With r2SCAN+U, we obtain for FeCuAg2F7 [C2/c, #15] a magnetic moment of 0.00 μB/formula unit. With r2SCAN+D4, we obtain for (C4H8S2)(Br2) [C2/m, #12] a magnetic moment of 0.00 μB/formula unit. With r2SCAN+rVV10, we obtain for BaGe2Te5 [R32, #155] a magnetic moment of 0.00 μB/formula unit. With vdW-DF2, we obtain for 1T-TiTe2 [P-3m1] a magnetic moment of 0.00 μB/formula unit.